Simulation summary

Q: What does r2SCAN+U give for SrV$_{2}$O$_{5}$ in Pmmn, no. 59 (at T = 300 K)?
A: The lattice thermal conductivity within one 100 nm grain (a) is 6.9 W/(m K), the lattice thermal conductivity within one 100 nm grain (b) is 4.8 W/(m K) and the lattice thermal conductivity within one 100 nm grain (c) is 3.2 W/(m K).

Q: What does r2SCAN give for YCu2O4 in C2/c (at 600 K)?
A: The lattice thermal conductivity within one 100 nm grain (a) is 5.9 W/(m K), the lattice thermal conductivity within one 100 nm grain (b) is 6.6 W/(m K) and the lattice thermal conductivity within one 100 nm grain (c) is 5.9 W/(m K).